[DFT (PBE)] huanzalaite (MgWO4): isotropic shear modulus = 56.4 GPa, aggregate Young's modulus = 148 GPa, effective isotropic Poisson ratio = 0.313, elastic modulus C11 = 209 GPa, elastic modulus C12 = 86.7 GPa, elastic modulus C13 = 90.9 GPa
[r2SCAN shifted to the HSE06 gap] BaCe2MnN4 (space group Cmcm, orthorhombic): computed absorption onset energy minus bandgap = 0.25 eV, direct absorption edge (α = 10 μm⁻¹) = 1.35 eV, coefficient of direct absorption for 589 nm light = 22 per μm, η_max of an ideal 0.5 μm thick solar cell (direct transitions only) = 23.7 %
[r2SCAN+rVV10] Ba2Sc2O5 (space group Pbam), (010) surface: VBM depth below vacuum = 4.57 eV
[r2SCAN meta-GGA] Nb7Fe8Sb8 (space group F-43m): bulk modulus = 146 GPa
[r2SCAN meta-GGA] CsLuF4 (space group Cmcm, orthorhombic): Bader volume averaged over Cs sites = 36.6 Å³, Bader volume averaged over Lu sites = 11.9 Å³, Bader volume averaged over F sites = 17.9 Å³
[HSE06 hybrid DFT] monoclinic HfO2, (Ti_Hf + In_Hf) complex (remark: the host may rearrange around In_Hf–Ti_Hf(+1)): E(+1/0) - E_VBM = 0.41 eV, E_CBM - E(+1/0) = 5.28 eV
[GFN1-xTB (tight binding)] Pb3SnSeTe3 (space group P4/mmm, tetragonal), (001) plane strained biaxially by +3%: lowest zone-center optical phonon frequency (negative if imaginary) = -116.7 1/cm
[HSE06+SOC] Sr2Bi2O5 (space group Pnma, orthorhombic), conduction electrons: highest power factor normalised by the relaxation time at 300 K = 21 ×10¹⁰ W/(m K² s), highest power factor normalised by the relaxation time at 600 K = 45 ×10¹⁰ W/(m K² s), highest power factor normalised by the relaxation time at 900 K = 67 ×10¹⁰ W/(m K² s)
[HSE06 hybrid DFT] diamond cubic Si (space group Fd-3m, cubic), (Ni_i + N_Si) complex (remark: the host may rearrange around N_Si–Ni_i(0); the host may rearrange around N_Si–Ni_i(-1)): E(0/−1) - E_VBM = 0.48 eV, E_CBM - E(0/−1) = 0.66 eV
[r2SCAN meta-GGA] Rh5Zn2InB2 (space group P4/mbm, tetragonal): absorptive part of the interband relative permittivity at 3 eV = 12, absorptive part of the interband relative permittivity at 5 eV = 7.7
[r2SCAN meta-GGA] Y2NiRh4B4 (space group Fmmm, orthorhombic): R at λ = 450 nm = 42 %, R at λ = 550 nm = 52 %, R at λ = 633 nm = 54 %, R at λ = 650 nm = 54 %
[r2SCAN meta-GGA] V3Cu (space group Cmmm, orthorhombic): bulk modulus = 185 GPa
[r2SCAN meta-GGA] MgZr6N (space group P-1, triclinic): bulk modulus = 84 GPa
[r2SCAN+rVV10] Co(0001)/Sr-terminated SrHfO3(010) (remark: this method failed a lab check: a work of adhesion's change between two substrates): W_sep = 1.28 J/m², metal–substrate work of adhesion Wa (not exceeding 2σ_metal) = 1.28 J/m², equilibrium wetting angle θeq = 120 deg
[r2SCAN+rVV10] KAs4O6I (space group P6/mmm, hexagonal): average on-site IFC (K) = 19 N/m, average on-site IFC (As) = 364 N/m, average on-site IFC (O) = 233 N/m, average on-site IFC (I) = 35 N/m
[r2SCAN meta-GGA] KY2OsO6 (space group P21/c): n(K 3p) per atom summed over filled states = 5.9, barycentre of the filled part of the K 3p band referenced to the valence band edge Ev = -12.77 eV, n(Y 4d) per atom summed over filled states = 1.1, barycentre of the filled part of the Y 4d band referenced to the valence band edge Ev = -3.82 eV, n(Os 5d) per atom summed over filled states = 5.2, barycentre of the filled part of the Os 5d band referenced to the valence band edge Ev = -4.29 eV
[r2SCAN meta-GGA] ω-Zr (space group P6/mmm, hexagonal), Ir at infinite dilution (remark: it replaces Zr): impurity solution energy relative to its pure element = -1.01 eV, dissolution enthalpy under solute-saturated conditions = 1.29 eV, change in volume on solute incorporation = -6.9 Å³ per solute atom
[r2SCAN meta-GGA] Ti4Mn3Ga (space group P4/mmm): shortest Ti–Mn bond length = 2.54 Å, shortest Ti–Ga bond length = 2.72 Å
[r2SCAN with HSE06 band edges] Bi2MgO4 (space group C2/m, monoclinic), Ni_Mg: zero-phonon line (ZPL) for electron capture at q = +1 = 2.01 eV, reorganisation energy λ for electron capture by a centre of charge +1 = 1.07 eV, mean phonon energy ħω for electron capture at q = +1 = 55 meV, lower bound on the HR factor for electron capture at charge +1 = 19.5, luminescence band maximum for radiative capture of an electron by the defect with charge +1 = 0.94 eV
[r2SCAN+rVV10] GaSiTe (space group R-3m): EFG tensor eigenvalue Vzz for Te = -13.9 ×10²¹ V/m², η of the EFG at Te = 0.00
[r2SCAN with HSE06's shift] a-Ge–P–Te–S (14 at.% Ge, 9 at.% P, 50 at.% Te and 27 at.% S) (remark: a learned potential made the glass; this method failed a lab check: Tauc gap, between like materials): computed optical gap E_opt from Tauc extrapolation = 0.880 eV
[r2SCAN+U] AgZnNiF6 (space group C2/c, monoclinic): n(F 2p) per atom summed over filled states = 5.7, barycentre of the filled part of the F 2p band referenced to the valence band edge Ev = -3.45 eV
[HSE06 hybrid DFT] C18H18Br2O10 (space group P-1, triclinic): computed band gap = 3.72 eV
[r2SCAN meta-GGA] AcFe4Al8 (space group I4/mmm): mass density = 5.42 g/cm3, energy above the lowest-energy combination of other phases = 29 meV per atom, E_coh = 4.20 eV per atom, N(EF) = 0.44 per eV per atom
[r2SCAN meta-GGA] TaFeOsAl (space group F-43m, cubic), 189Os Mössbauer effect: Os IS (vs. 189Ir source) = -0.59 mm/s, Mössbauer quadrupole coupling of osmium = 0.00 mm/s
[N12] In3BN3P (space group P3m1, trigonal), (11-20) plane strained biaxially by +1%: V/N = 14.7 Å^3/atom
[r2SCAN+U+rVV10] Tl2NiCl5 (space group P4/mmm, tetragonal): Curie-Weiss temperature θCW = -304 K
[r2SCAN+rVV10] a-Hf-Al-La-O-N (cation ratio Hf:Al:La = 76:18:6, N/(N+O) = 0.24) (remark: a learned potential made the glass): ρ = 8.60 g/cm3
[r2SCAN meta-GGA] Ni4GaGe3 (space group Pmc21, orthorhombic): L* value = 77, color coordinate a* = -1, b* value = 7, chroma in the CIE L*a*b* colour space = 7
[r2SCAN meta-GGA] La2Rh2PtSi3 (space group Amm2, orthorhombic) (remark: metallic, and in good metals electrons carry most of the heat): Pugh's ductility index (B/G) = 2.04, longitudinal sound velocity vL = 5.21 km s⁻¹, speed of sound (transverse waves) = 2.83 km s⁻¹, mean sound speed = 3.16 km s⁻¹, ΘD = 352 K, κ_min = 0.85 W/m·K
[r2SCAN meta-GGA] Ti2NiB2 (space group P4/mbm, tetragonal): V/N = 10.3 Å^3/atom
[r2SCAN+U] NiFe2SiO6 (space group P21/c) (remark: the magnetic order is undecided): maximum magnetic moment on an individual atom = 3.82 μ_B, spontaneous magnetization = 0.21 T, energy gain of the FM state over the most stable alternative spin configuration = -175 meV per magnetic atom